Calculations on cubic silver niobate (space group Fd-3m) with DFT (r2SCAN) yield a unit-cell volume (Z = 16) of 1130 Å³.

With DFT-PBE, we obtain for rhombohedral CoAg (space group R-3m) a unit-cell volume (hexagonal axes) of 87.41 Å³ and a number of atoms in the cell of 6.

With r²SCAN+D3(BJ), we obtain for BaSrSi4 (space group F-43m) a unit-cell volume of 578.4 Å³, a number of atoms in the cell of 24 and a volume per atom of 24.10 Å³.

With DFT (r2SCAN), we obtain for trigonal Hf2TiRh3 (space group P-3m1) a unit-cell volume (Z = 1) of 98.64 Å³.

With DFT-PBEsol, we obtain for Mg3SSeTe (space group Cm) a unit-cell volume (Z = 2) of 323.8 Å³.

Calculations on orthorhombic Ca3TeSeS (space group Imm2) with HSEsol yield a unit-cell volume of 317.2 Å³ and a number of atoms in the cell of 12.

Calculations on rhombohedral YCo2NiGa4 (space group R-3m) with hybrid DFT (HSE06) yield a unit-cell volume (hexagonal axes, Z = 3) of 356.7 Å³.

With DFT (r2SCAN), we obtain for rhombohedral Rb3Au3Bi2 (space group R-3m) a unit-cell volume (hexagonal axes, Z = 3) of 829.4 Å³ and a volume per atom of 34.56 Å³.

Calculations on rhombohedral ZnAlAsS (space group R3m) with HSEsol yield a unit-cell volume (hexagonal axes, Z = 3) of 251.3 Å³.

Calculations on trigonal BaCu2O2 (space group P-3m1) with DFT (r2SCAN) yield a unit-cell volume of 231.3 Å³ and a number of formula units Z of 2.

Calculations on LaAu2Zn2 (space group I4/mmm) with vdW-DF-cx yield a unit-cell volume of 204.8 Å³ and a number of atoms in the cell of 10.

Calculations on ScRuSi (space group P-62m) with DFT-PBEsol yield a unit-cell volume (9 atoms) of 135.5 Å³ and a volume per atom of 15.05 Å³.

Calculations on monoclinic Nb10W (space group C2/m) with DFT (r2SCAN) yield a unit-cell volume (Z = 2) of 391.1 Å³.

Calculations on CoAuSe4 (space group P21/c) with DFT-PBE yield a unit-cell volume (Z = 2) of 235.8 Å³ and a volume per atom of 19.65 Å³.

Calculations on orthorhombic Hf3ScGe4Sb4 (space group Amm2) with PET-OMat-S (machine-learned potential) yield a unit-cell volume (Z = 2) of 508.4 Å³.

Calculations on orthorhombic ordered Hf0.5Ti0.5Rh3In2 (space group Amm2) with PET-MAD-S 1.6 (machine-learned potential) (remark: doubtful: it relaxed to a cell whose proportions differ from the given one's by over 8%) yield a unit-cell volume of 393.6 Å³, a number of atoms in the cell of 24 and a volume per atom of 16.40 Å³.

Calculations on rutile MgF2 (space group P42/mnm) with DFT-PBEsol yield a unit-cell volume (6 atoms) of 65.85 Å³ and a volume per atom of 10.97 Å³.

With DFT-PBEsol, we obtain for Ba2GeSe4 (space group Ama2) a unit-cell volume (28 atoms) of 877.6 Å³.

With DFT-PBEsol, we obtain for tetragonal Co5PtCu (space group I4mm) a unit-cell volume of 158.7 Å³, a number of formula units Z of 2 and a volume per atom of 11.34 Å³.

With DFT (r2SCAN), we obtain for tetragonal PrBi2O4Cl (space group P4/mmm) a unit-cell volume (8 atoms) of 141.5 Å³.

Calculations on trigonal Zr4Ga2CN (space group P-3m1) with DFT (r2SCAN) yield a unit-cell volume of 132.5 Å³ and a number of atoms in the cell of 8.

Calculations on Ni10Ge3O16 (space group R-3m) with r²SCAN+U yield a unit-cell volume (hexagonal axes, Z = 3) of 855.2 Å³.

With BEEF-vdW, we obtain for tetragonal LaRu2Al2B (space group P4/mmm) a unit-cell volume (6 atoms) of 101.9 Å³.

Calculations on cubic titanium difluoride (space group Fm-3m) with SevenNet-l3i5 (machine-learned potential) yield a unit-cell volume of 139.7 Å³ and a number of formula units Z of 4.